r²SCAN+rVV10 gives Sr4As2O [I4/mmm] a conventional cell volume of 379.4 Å³ and a number of formula units Z of 2.
r²SCAN+rVV10 gives MnTe (manganese telluride) [No. 129] a unit cell volume (4 atoms) of 115.1 Å³ and a volume per atom of 28.77 Å³.
r²SCAN+rVV10 predicts that Li4TiS4 [I-42m] has a cell volume V of 362.2 Å³ and a number of formula units Z of 2.
DFT-r2SCAN predicts that As2 Hf6 Ni1 [No. 189] has a volume of the unit cell (9 atoms) of 168.3 Å³.
DFT-r2SCAN gives Ga1 Mg1 Pt2 [No. 123] a unit cell volume of 59.70 Å³, a number of formula units Z of 1 and a volume per atom of 14.93 Å³.
DFT-PBE gives Ge1 O4 Ti1 [No. 115] a cell volume V (Z = 1) of 61.45 Å³.
DFT-HSE06 gives Cu3 Hg1 Zn1 [No. 15] a conventional cell volume of 285.7 Å³ and a number of formula units Z of 4.
DFT-r2SCAN predicts that SrB2O4 (strontium metaborate) [No. 5] has a unit cell volume (Z = 2) of 171.8 Å³.
DFT-r2SCAN predicts that Fe2 Si5 Ti4 [No. 72] has a volume of the conventional unit cell of 600.6 Å³ and a number of atoms in the cell of 44.
r²SCAN+rVV10 gives RbCaSb [P4/nmm] a conventional cell volume of 241.7 Å³ and a number of formula units Z of 2.
DFT-HSE06 predicts that Al1 N6 W5 [No. 156] has a cell volume (12 atoms) of 136.5 Å³ and a volume per atom of 11.38 Å³.
rev-vdW-DF2 gives AsOFCl2 [P21/c] a cell volume V (20 atoms) of 455.4 Å³ and a volume per atom of 22.77 Å³.
rev-vdW-DF2 predicts that S8 Ta1 Ti1 V1 Zr1 [No. 10] has a volume of the conventional unit cell (Z = 1) of 233.9 Å³.
DFT-r2SCAN gives ordered AlSb0.75As0.25 [No. 215] a volume of the unit cell of 222.2 Å³ and a number of atoms in the cell of 8.
DFT-r2SCAN predicts that Ag1 O8 P2 Sr2 [No. 12] has a unit cell volume (26 atoms) of 386.1 Å³.
DFT-r2SCAN predicts that NaBO2 (sodium metaborate) [No. 122] has a unit cell volume (Z = 4) of 135.0 Å³ and a volume per atom of 8.440 Å³.
DFT-r2SCAN gives HgReO4 (mercury(I) perrhenate) [No. 2] a conventional cell volume (Z = 2) of 210.7 Å³.
r²SCAN+rVV10 predicts that K2TeI6 (potassium hexaiodotellurate) [No. 14] has a unit cell volume (18 atoms) of 740.2 Å³ and a volume per atom of 41.12 Å³.
DFT-r2SCAN gives Rb2BiCl4 [I4/mcm] a volume of the conventional unit cell (Z = 4) of 965.2 Å³.
r²SCAN+rVV10 predicts that Ba2 Bi1 Cu1 Se4 [No. 36] has a unit-cell volume of 931.5 Å³ and a number of atoms in the cell of 32.
GFN1-xTB (tight binding) predicts that Ge5C3 [P-43m] has a unit-cell volume of 122.5 Å³, a number of atoms in the cell of 8 and a volume per atom of 15.31 Å³.
DFT-r2SCAN gives ordered Ga0.5Al0.5N [No. 156] a unit-cell volume of 43.64 Å³ and a number of atoms in the cell of 4.
DFT-r2SCAN predicts that ZrTi2Si [P42/n] has a volume of the unit cell of 565.8 Å³, a number of atoms in the cell of 32 and a volume per atom of 17.68 Å³.
DFT-r2SCAN predicts that Heusler ZrNi2Ga has a unit cell volume of 222.8 Å³ and a number of atoms in the cell of 16.